Simulation summary

FeLaB (P4/nmm) was studied in r²SCAN+rVV10, where its interband ε2 (3 eV) equals 13 and its interband ε2 (5 eV) equals 7.4.
PdYSrSe3 (Cmcm) was studied in r²SCAN, where its interband ε2 (0.5 eV) equals 9.3, its interband ε2 (0.75 eV) equals 12, its interband ε2 (1 eV) equals 5.6, its interband ε2 (1.25 eV) equals 1.4, its interband ε2 (1.5 eV) equals 1.5 and its interband ε2 (2 eV) equals 1.6.
InCu4Sc5 (P4/mmm) was studied in r²SCAN, where its interband ε2 (3 eV) equals 9.8 and its interband ε2 (5 eV) equals 8.6.
Within r²SCAN, Ca3Pd2Au2Ge4 (Immm) is found to have an interband ε2 (3 eV) of 7.4 and an interband ε2 (5 eV) of 7.4.